First-principles data

La2NiAl10 (I4/mmm); DFT (r2SCAN); field gradient Vzz (La): 5.96 ×10²¹ V/m²; field gradient's asymmetry (La): 0.00; quadrupole coupling size (La): 29.7 MHz; highest NQR line (La): 6.36 MHz; field gradient Vzz (Ni): 0.03 ×10²¹ V/m²
alpha-quartz silicon(IV) oxide (P3221), Al–vacancy defect pair (Al_Si–Va_O); hybrid DFT (HSE06) (remark: shallow levels aren't counted); highest stable charge: 1 e; lowest stable charge: -1 e